Calculated properties

DFT (r2SCAN) run on titanium tungsten carbide (TiWC2) (P63/mmc, no. 194) finished: Fermi velocity (RMS average) = 4.06 10⁵ m/s, ω_p (E ∥ a) = 2.03 eV, b-axis plasma energy ħω_p = 2.03 eV, Drude plasma frequency for E ∥ c = 1.58 eV
DFT (r2SCAN) run on strontium copper arsenide (SrCu4As3) (P4/mmm, no. 123) finished: Fermi velocity (RMS average) = 5.65 10⁵ m/s
DFT (r2SCAN) run on Ba2Ag3Hg2 intermetallic (Cmcm, no. 63) finished: Fermi velocity (RMS average) = 4.79 10⁵ m/s, ω_p (E ∥ a) = 3.13 eV, b-axis plasma energy ħω_p = 2.70 eV, Drude plasma frequency for E ∥ c = 3.73 eV
DFT (r2SCAN) run on Pb4InTe5 (I4/mmm) finished: Fermi velocity (RMS average) = 6.80 10⁵ m/s